At the HSE06+SOC level, hexaindium heptasulfide (In6S7) (space group P21/m) shows a thermoelectric power of the undoped crystal at 600 K of -82 μV K⁻¹ and a thermoelectric power of the undoped crystal at 900 K of -92 μV K⁻¹. At the HSE06+SOC level, BiAsSe3 (space group P21/m) shows a thermoelectric power of the undoped crystal at 600 K of -175 μV K⁻¹ and a thermoelectric power of the undoped crystal at 900 K of -82 μV K⁻¹. At the HSE06+SOC level, SnMgTe2 (space group R-3m) shows a Sa (undoped, 300 K) of -77 μV K⁻¹, a Sa (undoped, 600 K) of -92 μV K⁻¹, a Sa (undoped, 900 K) of -95 μV K⁻¹, an intrinsic c-axis thermopower at 300 K of -67 μV K⁻¹, an intrinsic c-axis thermopower at 600 K of -112 μV K⁻¹ and an intrinsic c-axis thermopower at 900 K of -137 μV K⁻¹. At the r2SCAN+SOC level, Ag2GeTeS2 (space group Imm2) (remark: The undoped crystal's own electrons and holes change the coefficient by 10 μV/K or more up to 10¹⁸ per cm³ at 600 K and up to 10¹⁹ at 900 K, and the second set's often at heavier doping and lower temperature too. Those values, of which some even have their sign reversed, hang on the gap, and on giving electrons and holes the same relaxation time. r2SCAN usually makes a gap too narrow. HSE06 gives these bands a gap of 0.97 eV) shows a Sa (undoped, 300 K) of -158 μV K⁻¹, a Sa (undoped, 600 K) of -191 μV K⁻¹, a Sa (undoped, 900 K) of -211 μV K⁻¹, a Seebeck coefficient Sb of the undoped material at 300 K of -727 μV K⁻¹, a Seebeck coefficient Sb of the undoped material at 600 K of -441 μV K⁻¹ and a Seebeck coefficient Sb of the undoped material at 900 K of -324 μV K⁻¹. At the r2SCAN+SOC level, Cd2SnSiAs4 (space group I-42m) (remark: The undoped crystal's own electrons and holes change the coefficient by 10 μV/K or more up to 10¹⁹ per cm³ at 300 K, up to 10²⁰ at 600 K and up to 10²⁰ at 900 K, and the second set's often at heavier doping and lower temperature too. Those values, of which some even have their sign reversed, hang on the gap, and on giving electrons and holes the same relaxation time. r2SCAN usually makes a gap too narrow) shows a thermoelectric power of the undoped crystal at 300 K of -55 μV K⁻¹, a thermoelectric power of the undoped crystal at 600 K of -45 μV K⁻¹ and a thermoelectric power of the undoped crystal at 900 K of -40 μV K⁻¹. At the r2SCAN+SOC level, Cu2ZnSnS4 (space group I-42m) (remark: The undoped crystal's own electrons and holes change the coefficient by 10 μV/K or more up to 10¹⁹ per cm³ at 600 K and up to 10²⁰ at 900 K, and the second set's often at heavier doping and lower temperature too. Those values, of which some even have their sign reversed, hang on the gap, and on giving electrons and holes the same relaxation time. r2SCAN usually makes a gap too narrow. HSE06 gives these bands a gap of 1.16 eV) shows a Sa (undoped, 300 K) of -378 μV K⁻¹, a Sa (undoped, 600 K) of -172 μV K⁻¹, a Sa (undoped, 900 K) of -115 μV K⁻¹, an intrinsic c-axis thermopower at 300 K of -412 μV K⁻¹, an intrinsic c-axis thermopower at 600 K of -183 μV K⁻¹ and an intrinsic c-axis thermopower at 900 K of -112 μV K⁻¹. According to r2SCAN+SOC, CdGaON (space group Pca21) (remark: The undoped crystal's own electrons and holes change the coefficient by 10 μV/K or more up to 10¹⁸ per cm³ at 900 K, and the second set's often at heavier doping and lower temperature too. Those values hang on the gap, and on giving electrons and holes the same relaxation time. r2SCAN usually makes a gap too narrow. HSE06 gives these bands a gap of 1.64 eV) has a thermoelectric power of the undoped crystal at 600 K of -566 μV K⁻¹ and a thermoelectric power of the undoped crystal at 900 K of -378 μV K⁻¹. According to r2SCAN+SOC, aluminum antimonide (AlSb) has a thermoelectric power of the undoped crystal at 900 K of -117 μV K⁻¹. According to r2SCAN+SOC, InZr2C MAX phase (space group P63/mmc) (remark: The undoped crystal's own electrons and holes change the coefficient by 10 μV/K or more up to 10²¹ per cm³ at 300 K, up to 10²¹ at 600 K and up to 10²¹ at 900 K, and the second set's often at heavier doping and lower temperature too. Those values hang on the overlap, and on giving electrons and holes the same relaxation time. r2SCAN can close a real gap. HSE06 gives these bands no gap) has a Sa (undoped, 300 K) of 5 μV K⁻¹, a Sa (undoped, 600 K) of 10 μV K⁻¹, a Sa (undoped, 900 K) of 15 μV K⁻¹, an intrinsic c-axis thermopower at 300 K of -18 μV K⁻¹, an intrinsic c-axis thermopower at 600 K of -22 μV K⁻¹ and an intrinsic c-axis thermopower at 900 K of -27 μV K⁻¹. According to HSE06+SOC, stannite Ag2CdGeSe4 (space group I-42m) has a thermoelectric power of the undoped crystal at 600 K of -514 μV K⁻¹ and a thermoelectric power of the undoped crystal at 900 K of -340 μV K⁻¹. According to DFT-HSE06, HoP5 (space group P21/m) has an intrinsic thermopower along the most conductive direction at 300 K of -353 μV K⁻¹, an intrinsic thermopower along the most conductive direction at 600 K of -240 μV K⁻¹, an intrinsic thermopower along the most conductive direction at 900 K of -206 μV K⁻¹, an intrinsic thermopower along the second most conductive direction at 300 K of -596 μV K⁻¹, an intrinsic thermopower along the second most conductive direction at 600 K of -396 μV K⁻¹ and an intrinsic thermopower along the second most conductive direction at 900 K of -326 μV K⁻¹. At the r2SCAN+SOC level, Bi2Sb2S3 (space group R-3m) (remark: The undoped crystal's own electrons and holes change the coefficient by 10 μV/K or more up to 10¹⁸ per cm³ at 300 K, up to 10²⁰ at 600 K and up to 10²⁰ at 900 K, and the second set's often at heavier doping and lower temperature too. Those values, of which some even have their sign reversed, hang on the gap, and on giving electrons and holes the same relaxation time. r2SCAN usually makes a gap too narrow. HSE06 gives these bands a gap of 0.20 eV) shows a Sa (undoped, 300 K) of -17 μV K⁻¹, a Sa (undoped, 600 K) of -21 μV K⁻¹, a Sa (undoped, 900 K) of -32 μV K⁻¹, an intrinsic c-axis thermopower at 600 K of -28 μV K⁻¹ and an intrinsic c-axis thermopower at 900 K of -56 μV K⁻¹.